Crystal & Space group & Theory & Result \\
\hline
Cs3IrBr7 & No. 127 & r2SCAN+rVV10 & nearest-neighbour bond length d(Ir–Br) 2.46 Å; nearest-neighbour bond length d(Cs–Br) 3.56 Å \\
Y3Cu2Ag3 & No. 189 & r²SCAN & nearest-neighbour bond length d(Cu–Ag) 2.82 Å; nearest-neighbour bond length d(Y–Cu) 2.88 Å \\